DFT results

r2SCAN+rVV10 with HSE06 band edges predicts that the CaSnO3(10-14) [R-3]/BaTiO3(010) [Amm2] interface has a valence offset (film less substrate) of -0.717 eV and a conduction offset (film less substrate) of 0.571 eV.

r2SCAN+rVV10 with HSE06 band edges gives P63/mmc WS2(0001) on C2/c SrAl4O7(110) a valence offset (film less substrate) of 1.21 eV and a conduction offset (film less substrate) of -2.88 eV.

r2SCAN+rVV10 with HSE06 band edges predicts that Fm-3m PbSe(111) on R-3m YOF(0001) has a valence offset (film less substrate) of 3.53 eV and a conduction offset (film less substrate) of -2.82 eV.

r2SCAN+rVV10 with HSE06 band edges gives Cmcm Sr2Ta2O7(010) on Fm-3m CaS(100) a valence offset (film less substrate) of -1.71 eV and a conduction offset (film less substrate) of -0.75 eV.

r2SCAN+rVV10 with HSE06 band edges gives the SiC(111)B [F-43m]/Sc2O2S(0001) [P6_3/mmc] interface a valence offset (film less substrate) of 1.83 eV and a conduction offset (film less substrate) of 0.810 eV.

r2SCAN+rVV10 with HSE06 band edges gives the BaMg2P2(0001) [P-3m1]/Ag3AsS4(010) [Pmn2_1] interface a valence offset (film less substrate) of 0.404 eV and a conduction offset (film less substrate) of 0.572 eV.

HSE gives F-43m BeTe(100) on P-4m2 InGaAs2(001) [zincblende (100)], fit 4 (remark: not checked against measurements) a valence offset (film less substrate) of -0.05 eV and a conduction offset (film less substrate) of 1.74 eV.

r2SCAN+rVV10 with HSE06 band edges gives the GeTe(110) [Fm-3m]/ZrO2(100) [P4_2/nmc] interface, fit 2 a valence offset (film less substrate) of 4.06 eV and a conduction offset (film less substrate) of -1.35 eV.

r2SCAN+rVV10 with HSE06 band edges gives the YPO4(100) [I4_1/amd]/HgF2(111) [Fm-3m] interface a valence offset (film less substrate) of -0.234 eV and a conduction offset (film less substrate) of 5.15 eV.

r2SCAN+rVV10 with dielectric-dependent hybrid r2SCAN band edges gives F-43m CdS(100) on I-42d MgGeAs2(001) (remark: not checked against measurements) a valence offset (film less substrate) of -1.12 eV and a conduction offset (film less substrate) of -0.20 eV.

r2SCAN+rVV10 with HSE06 band edges gives the ZrOS(110) [P2_13]/Ca3WO6(10-1) [P2_1/c] interface a valence offset (film less substrate) of 1.95 eV and a conduction offset (film less substrate) of 0.81 eV.

r2SCAN+rVV10 with HSE06 band edges gives P4/nmm LaOF(100) on F-43m InSb(110) a valence offset (film less substrate) of -2.68 eV and a conduction offset (film less substrate) of 3.63 eV.

r2SCAN+rVV10 with dielectric-dependent hybrid r2SCAN band edges gives the BeTe(100) [F-43m]/ZnGeAs2(100) [I-42d] interface, fit 2 (remark: not checked against measurements) a valence offset (film less substrate) of -0.20 eV and a conduction offset (film less substrate) of 1.55 eV.

r2SCAN+rVV10 gives the AgI(110) [F-43m]/HgCdTe2(100) [P-4m2] [zincblende (110)] interface, fit 2 (remark: not checked against measurements) a valence offset (film less substrate) of -0.37 eV and a conduction offset (film less substrate) of 1.13 eV.

r2SCAN+rVV10 with HSE06 band edges predicts that the Ag3AsS4(010) [Pmn2_1]/SrAgP(0001) [P6_3/mmc] interface has a valence offset (film less substrate) of -1.59 eV and a conduction offset (film less substrate) of -0.95 eV.

r2SCAN+rVV10 with HSE06 band edges gives the NaScO2(10-14) [R-3m]/Ba2ZnN2(001) [I4/mmm] interface a valence offset (film less substrate) of -2.89 eV and a conduction offset (film less substrate) of 1.72 eV.